Computed values

compound & space group & system & functional & remark & result & expt. \\
\hline
Na3Sr2NbSe6 & C2/m, monoclinic & - & r2SCAN+rVV10 shifted to the HSE06 gap & - & calculated absorption onset energy minus bandgap 0.17 eV; direct absorption edge (α = 10 μm⁻¹) 1.79 eV; α_dir(589 nm) 35 per μm; theoretical maximum power conversion efficiency of a 0.5 μm thick solar cell from direct absorption 26.2 % & - \\
Hg2Cd3SSe4 & Imm2, orthorhombic & - & optB86b-vdW & doubtful: it includes the strain energy of another functional's geometry & formation energy from the elements -0.4 eV/atom & - \\
ordered Cd0.8Zn0.2O & R-3m, rhombohedral & - & HSE06 hybrid DFT & - & net magnetization 0.0 μB per atom & - \\
Na3Ca2BiO6 & Fddd, orthorhombic & - & r2SCAN meta-GGA & - & energy above the ground-state hull 0.0 meV/atom; cohesive energy of the solid 4.35 eV/atom; crystallographic density Dx 4.71 g cm⁻³; formation enthalpy with spin-orbit coupling -2.084 eV/atom & - \\
NaSr2GaP3 & C2/m, monoclinic & - & HSE06 hybrid DFT & - & calculated direct band gap 0.94 eV; calculated band gap with SOC 0.94 eV & - \\
TlCu2HfBr8 & P-1, triclinic & - & r2SCAN+rVV10 & - & hole mass 6° off the bc-plane normal 2.6 m0; mh at 3° to [001] 4.8 m0; effective mass of holes at 2° to the ac-plane normal 33 m0 & - \\
LiWSbO6 & Pna21, orthorhombic & - & r2SCAN meta-GGA & - & formation energy from the elements -1.9 eV/atom & - \\
Ba2Rh3Bi4 & Fmmm & - & r2SCAN+rVV10 & - & average Ba Bader charge 1.25 e; average Rh Bader charge -0.61 e; average Bi Bader charge -0.17 e & - \\
Bi2Ga2Cr2O9 & Pbam, orthorhombic & - & r2SCAN+U & - & Cr spin moment magnitude (with SOC) 2.39 Bohr magnetons & - \\
La2Ru3Ir & R-3m, rhombohedral & - & r2SCAN meta-GGA & - & imaginary part of the interband dielectric function at 0.5 eV 97; imaginary part of the interband dielectric function at 0.75 eV 75; imaginary part of the interband dielectric function at 1 eV 62; imaginary part of the interband dielectric function at 1.25 eV 74; imaginary part of the interband dielectric function at 1.5 eV 48; imaginary part of the interband dielectric function at 2 eV 29 & - \\
La2Pd3Si2 & C2/m & - & r2SCAN meta-GGA & - & width of the hyperbolic region 0.00 eV; average imaginary part of the interband relative permittivity (800–2500 nm) 26 & - \\
KAc2IrO6(O2) & P2/m, monoclinic & - & r2SCAN meta-GGA & - & calculated band gap with SOC 0.00 eV & - \\
Ti2Mo3 & R-3m, rhombohedral & - & r2SCAN meta-GGA & - & electronic DOS in a window of about ±0.2 eV centered on the Fermi energy 0.949 states/eV per atom & - \\
Rh2ZnGa & P4/mmm, tetragonal & - & HSE12s & - & electronic DOS in a window of about ±0.2 eV centered on the Fermi energy 0.215 states/eV per atom; average Fermi velocity 9.168 10⁵ m/s & - \\
BiCdO2F & P21/m, monoclinic & - & r2SCAN+rVV10 & - & formation energy from the elements -1.7 eV/atom & - \\
Ga4B3Sb7 & R3m & - & AM05 & doubtful: it includes the strain energy of another functional's geometry & formation energy from the elements 0.3 eV/atom & - \\
pyrochlore Ca2Ta2O7 (110)/monoclinic SrBi2O4 (100) junction & - & - & r2SCAN+rVV10 & - & separation work 0.54 J/m²; d_min (film–substrate) 1.96 Å; interface dipole barrier 1.56 eV & - \\
Cs2PbCuCl5 & Cmc21, orthorhombic & - & r2SCAN+rVV10 & - & energy above the ground-state hull 39 meV/atom; cohesive energy of the solid 3.36 eV/atom; crystallographic density Dx 4.31 g cm⁻³; formation enthalpy with spin-orbit coupling -1.622 eV/atom & - \\
Gd3Ga5O12 & Ia-3d, cubic & - & optB88-vdW & - & P-wave velocity 6.17 km s⁻¹; transverse sound velocity 3.37 km s⁻¹; θD 487 K & longitudinal speed of sound 6.393 km/s (garnet, single crystal, 298 K, Hill average of single-crystal constants, adiabatic, ultrasonic pulse), transverse speed of sound 3.529 km/s (garnet, single crystal, 298 K, Hill average of single-crystal constants, adiabatic, ultrasonic pulse), Debye temperature 520 K \\
CuAgAuAl & F-43m, cubic & - & r2SCAN meta-GGA & - & reflectivity (450 nm) 43 %; reflectivity (550 nm) 65 %; reflectivity (633 nm) 93 %; reflectivity (650 nm) 94 % & - \\
Ti2Zn2Al7 & C2/m, monoclinic & - & r2SCAN meta-GGA & - & L* 80; color coordinate a* 1; CIE b* 2; CIE 1976 a,b chroma 2 & - \\
alpha-quartz SiO2 & P3221 & As on Si's site next to As on Si's site & r2SCAN meta-GGA & the host may rearrange around As_Si–As_Si(0); the host may rearrange around As_Si–As_Si(-2) & (0/−2) transition level above the valence band 4.22 eV & - \\
LuNiC2 & Amm2, orthorhombic & - & r2SCAN meta-GGA & - & energy of cohesion 6.47 eV/atom & - \\
MoPt12Zn3 & P4/mmm & - & r2SCAN meta-GGA & - & plasma frequency 3.88 eV; root-mean-square Fermi velocity 3.25 ×10⁵ m/s; product of resistivity and mean free path 11.5 ×10⁻¹⁶ Ω m²; lowest free-carrier plasma energy 2.61 eV; largest intraband plasma frequency 4.38 eV; resistivity × MFP along the best axis 9.19 ×10⁻¹⁶ Ω m² & - \\